VFeRuIr [Pmmm] was studied in r2SCAN, where its absorption of a small sphere in water (400 to 700 nm) equals 6.8 μm²/μm³ and its absorption of a small sphere in water (700 to 1350 nm) equals 2.7 μm²/μm³.
Within r2SCAN, Mg4AgGa2 [Cmmm] is found to have an absorption of a small sphere in water (400 to 700 nm) of 12 μm²/μm³ and an absorption of a small sphere in water (700 to 1350 nm) of 4.0 μm²/μm³.
Within r2SCAN+rVV10, LaYRu [I4mm] is found to have an absorption of a small sphere in water (400 to 700 nm) of 15 μm²/μm³ and an absorption of a small sphere in water (700 to 1350 nm) of 4.8 μm²/μm³.
Li4Ag4Au [I4/mmm] was studied in r2SCAN, where its absorption of a small sphere in water (400 to 700 nm) equals 40 μm²/μm³ and its absorption of a small sphere in water (700 to 1350 nm) equals 2.1 μm²/μm³.
Ba2AuGa4Al3 [P-4m2] was studied in r2SCAN, where its absorption of a small sphere in water (400 to 700 nm) equals 13 μm²/μm³ and its absorption of a small sphere in water (700 to 1350 nm) equals 6.0 μm²/μm³.
Within r2SCAN+rVV10, BaYb2Sb2 [P-3m1] is found to have an absorption of a small sphere in water (400 to 700 nm) of 6.5 μm²/μm³ and an absorption of a small sphere in water (700 to 1350 nm) of 3.2 μm²/μm³.
Within r2SCAN+rVV10, AuSn2Bi [R3m] is found to have an absorption of a small sphere in water (400 to 700 nm) of 11 μm²/μm³ and an absorption of a small sphere in water (700 to 1350 nm) of 2.1 μm²/μm³.
Within r2SCAN, Pt2SbS4 [I41/a] is found to have an absorption of a small sphere in water (400 to 700 nm) of 5.9 μm²/μm³ and an absorption of a small sphere in water (700 to 1350 nm) of 3.4 μm²/μm³.